formula	symmetry	method	result
tetragonal Be5CN2	I-4m2	DFT (PBE)	mass density 2.56 g/cm³; energy relative to competing phases 102 meV/atom; energy of cohesion 5.28 eV/atom
monoclinic barium iodide BaI4	Cm	r²SCAN+rVV10	mass density 4.77 g/cm³; energy of cohesion 2.83 eV/atom
orthorhombic sodium niobium oxide NaNb3O6	Immm	r2SCAN meta-GGA	mass density 5.53 g/cm³; energy relative to competing phases -18 meV/atom; energy of cohesion 6.45 eV/atom; total DOS at the Fermi energy 0.10 per eV per atom
orthorhombic Hf2ON2	Ibca	r2SCAN meta-GGA	mass density 10.51 g/cm³; energy relative to competing phases 10 meV/atom; energy of cohesion 7.49 eV/atom
Sc2RhAl3	P63/mmc	r2SCAN meta-GGA	mass density 4.43 g/cm³; energy relative to competing phases 20 meV/atom; energy of cohesion 4.84 eV/atom; total DOS at the Fermi energy 0.66 per eV per atom
rhombohedral ordered Cs0.5Na0.5Se	R-3m	r2SCAN meta-GGA	mass density 3.60 g/cm³; energy relative to competing phases 415 meV/atom; energy of cohesion 2.39 eV/atom; total DOS at the Fermi energy 0.55 per eV per atom
tetragonal copper gallium iodide CuGaI4	I-4	r²SCAN+rVV10	mass density 5.04 g/cm³; energy relative to competing phases -27 meV/atom; energy of cohesion 2.62 eV/atom
cubic Y-Pt-In compound YPt2In	Fm-3m	r2SCAN meta-GGA	mass density 12.76 g/cm³; energy relative to competing phases 85 meV/atom; energy of cohesion 5.46 eV/atom; total DOS at the Fermi energy 0.42 per eV per atom